First-principles data

orthorhombic La4SrP5 [Immm] was studied in r2SCAN+rVV10, where its CIELAB lightness L* equals 59, its CIELAB red-green coordinate a* equals -1, its b* (CIELAB color) equals 1 and its chroma C* equals 1.

Within r²SCAN, tetragonal PdBiAgF6 [P4_2nm] is found to have a NN Pd–F separation of 2.18 Å, a NN Bi–F separation of 2.25 Å and a NN Ag–F separation of 2.36 Å.

CaPt2Zn9 [I41/amd] was studied in r²SCAN, where its formation energy equals -0.42 eV per atom.

Within r²SCAN, Sb interstitial migration in MgO (magnesium oxide) (charge state +5) (remark: 1 of the search's elastic bands or relaxations gave no result, which could hide a lower path; In r2SCAN another form that isn't compact lies up to 0.5 eV below the one that the barrier counts from) is found to have a 3D migration barrier of 3.92 eV.

Within r²SCAN, Ti2MnIr2PdAl2 [P-4m2] (+2.4% biaxial strain in the (001) plane) (remark: doubtful) is found to have an E(ε) − E(0) of 12.25 meV atom⁻¹.

cubic LaB6 (111)/hexagonal Sr (0001) was studied in r2SCAN+rVV10, where its separation work equals 1.40 J m⁻², its minimum interfacial distance equals 2.74 Å and its Φ(film) − Φ(substrate) equals 1.25 eV.

Within r²SCAN, tetragonal MgLa2Ge2 [P4/mbm] is found to have an imaginary part of the interband dielectric function at 3 eV of 15 and an imaginary part of the interband dielectric function at 5 eV of 8.7.

Ba4Nb2WO12 [R-3m] was studied in r²SCAN, where its ρ_calc equals 6.73 g cm⁻³, its decomposition energy (negative if stable) equals 16 meV atom⁻¹ and its cohesive energy E_c equals 6.41 eV per atom.

A Hg vacancy defect in rhombohedral Ga4HgSb4Te [R3m] (growth conditions most conducive to defect formation) was studied in r2SCAN+rVV10 with HSE06 band edges, where its formation energy (charge 0, Fermi level at VBM) equals 1.07 eV, its formation energy (charge -1, Fermi level at VBM) equals 1.09 eV and its formation energy (charge -2, Fermi level at VBM) equals 1.17 eV.

Within r²SCAN, Ag6ScF12 [R-3] is found to have a bulk modulus B of 65 GPa.

Within r²SCAN, orthorhombic Mn2Mo3TiB4 [Amm2] is found to have a maximum integrated spin magnetization within an atomic sphere of 2.64 μ_B and an energy of the most stable non-altermagnetic spin configuration with respect to the most stable altermagnetic one of -23 meV per magnetic atom.

Within r2SCAN+rVV10, cubic CuAu3 (100)/tetragonal Mg2NF (001) is found to have a minimum interfacial distance of 2.05 Å and an interfacial dipole shift of 1.46 eV.

hexagonal InPd2Sr [P6_3/mmc] (+0.5% [11-20] uniaxial strain) was studied in GGA-PBEsol, where its softest optical mode frequency at q = 0 (negative if unstable) equals 38.21 cm⁻¹.

CuAl2-type iron distannide was studied in r²SCAN, where its maximum atomic magnetic moment μ_max equals 2.50 μ_B, its magnetic polarization J equals 0.00 T, its absolute spin polarisation at the Fermi level equals 0.00 % and its lowest energy among non-FM spin configurations, referenced to FM equals -63 meV per magnetic atom. Experimentally, it has an ordered moment of 1.6 μB (tetragonal, for Fe, neutron diffraction).

Mo2IrB2 [Immm] was studied in r²SCAN, where its avg. Bader vol. (Mo) equals 12.5 Å³, its avg. Bader vol. (Ir) equals 16.1 Å³ and its avg. Bader vol. (B) equals 7.6 Å³.

Within HSE, a N-on-B antisite defect in orthorhombic Ba4B2ON4 [Cmce] (remark: further charges may be stable) is found to have a (+2/0) thermodynamic transition level above the valence band edge of 1.74 eV, a (+2/0) thermodynamic transition level below the conduction band edge of 2.27 eV, a (0/-1) thermodynamic transition level above the valence band edge of 3.34 eV, a (0/-1) thermodynamic transition level below the conduction band edge of 0.67 eV, a (-1/-2) thermodynamic transition level above the valence band edge of 3.43 eV and a (-1/-2) thermodynamic transition level below the conduction band edge of 0.57 eV.